Computed values

At the r2SCAN+rVV10 level, LaCuZnP2 in P3m1 shows a total magnetic moment of 0.00 μB per formula unit. According to r2SCAN+rVV10, RaPoO3 in P2_1/c, No. 14 has a total magnetic moment of 0.00 μB per formula unit. At the r2SCAN meta-GGA level, Mn4Ni2Al3 in I4/mmm, No. 139 shows a total magnetic moment of 0.00 μB per formula unit. According to r2SCAN+rVV10, Sb10Se3 in R-3m, No. 166 has a total magnetic moment of 0.00 μB per formula unit. According to r2SCAN+U, double perovskite Sm2NiMnO6 (remark: 4f moments left out) has a total magnetic moment of 5.0 μB per formula unit. At the r2SCAN meta-GGA level, Sc3Se3S in I4132 shows a total magnetic moment of 0.00 μB per formula unit. According to HSE06+D3, MgIn2Te2O10 in P4_2/mnm, No. 136 has a total magnetic moment of 0.00 μB per formula unit. According to r2SCAN meta-GGA, Pu2PoO6 in P-3m1, No. 164 has a total magnetic moment of 0.00 μB per formula unit. At the r2SCAN meta-GGA level, MgV5O12 in C2 (remark: another spin order may be lower) shows a total magnetic moment of 3.00 μB per formula unit. At the r2SCAN+rVV10 level, LiMg3NbO6 in C2, No. 5 shows a total magnetic moment of 0.00 μB per formula unit. According to r2SCAN meta-GGA, CoRh4Zn2Sn in P4/mmm has a total magnetic moment of 3.34 μB per formula unit. According to r2SCAN+rVV10, NaSbSe2 in P4122 has a total magnetic moment of 0.00 μB per formula unit. According to r2SCAN+U, lithium nickel phosphate (LiNiPO4) in Pc, No. 7 has a total magnetic moment of 0.00 μB per formula unit. At the r2SCAN meta-GGA level, RuSi2 in Cmce shows a total magnetic moment of 0.00 μB per formula unit. According to r2SCAN+rVV10, MgTi3Se6 in P2_1/m, No. 11 has a total magnetic moment of 1.97 μB per formula unit. According to r2SCAN+U, Na5Co2O5 in C2/c, No. 15 has a total magnetic moment of 0.00 μB per formula unit. At the r2SCAN meta-GGA level, Li3Ti8N12 in Cmmm, No. 65 shows a total magnetic moment of 0.00 μB per formula unit. At the r2SCAN meta-GGA level, ScNiCu in Imma shows a total magnetic moment of 0.00 μB per formula unit. According to r2SCAN meta-GGA, Ni2Pt8Ga in C2/m, No. 12 has a total magnetic moment of 3.53 μB per formula unit. According to r2SCAN meta-GGA, Sr2Ta5Fe4Co2Sb5S2 in I-4m2 has a total magnetic moment of 0.00 μB per formula unit. At the HSE06 hybrid DFT level, LiMg2AlSe4 in I-42m, No. 121 shows a total magnetic moment of 0.00 μB per formula unit. According to r2SCAN meta-GGA, Ti3RuO8 in Immm has a total magnetic moment of 0.00 μB per formula unit. At the DFT (PBEsol) level, SrPd5 in P6/mmm shows a total magnetic moment of 0.00 μB per formula unit. At the DFT (PBEsol) level, MnZnGa4O8 in F-43m, No. 216 (remark: another spin order may be lower) shows a total magnetic moment of 5.00 μB per formula unit.